First-principles data

CsCdSb (cesium cadmium antimonide) (No. 194) by HSE06 → unit-cell volume 247.1 Å³, number of atoms in the cell 6
Ba4AgP (barium silver phosphide) (No. 10) by SG4 → volume of the conventional unit cell (Z = 1) 289.5 Å³
HfNbN2 (hafnium niobium nitride) (No. 123) by PET-OMAD-S (machine-learned potential) → volume of the unit cell (Z = 1) 43.68 Å³, volume per atom 10.92 Å³
Hf2NbB6 (hafnium niobium boride) (No. 191) by SCAN → cell volume 86.01 Å³, number of formula units Z 1, volume per atom 9.557 Å³
Li5Ti8O16 (lithium titanium oxide) (No. 1) by r2SCAN → unit-cell volume 279.6 Å³, number of formula units Z 1, volume per atom 9.640 Å³
PmP2O6Br (No. 12) by r²SCAN+rVV10 → unit cell volume (Z = 4) 685.6 Å³, volume per atom 17.14 Å³
BaAg2Sn3 (P6/mmm) by HSE06 → cell volume 162.4 Å³, number of formula units Z 1
rock-salt TlCl (Fm-3m) by PBE → unit cell volume (Z = 4) 278.1 Å³
VWCO (No. 160) by RPBE → unit cell volume (hexagonal axes) 131.7 Å³, number of atoms in the cell 12, volume per atom 10.98 Å³
MgS (F-43m) by r2SCAN → unit cell volume (8 atoms) 181.6 Å³
MnP2O5F2 (No. 5) by r²SCAN+U → volume of the conventional unit cell (Z = 2) 317.8 Å³
MgTe (F-43m) by LDA → conventional cell volume 258.0 Å³, number of atoms in the cell 8
HoFe3Cu2 (P6/mmm) by PBEsol → volume of the unit cell (6 atoms) 82.41 Å³
TaAs2 (tantalum arsenide) (No. 181) by PET-OMat-S (machine-learned potential) → unit cell volume (Z = 3) 153.3 Å³, volume per atom 17.03 Å³
CdNi2TeO6 (No. 146) by r²SCAN+U → cell volume (hexagonal axes) 339.3 Å³, number of formula units Z 3
Fe2Co3Ag3 intermetallic (No. 99) by EAM (force field) → unit cell volume 109.7 Å³, number of formula units Z 1, volume per atom 13.72 Å³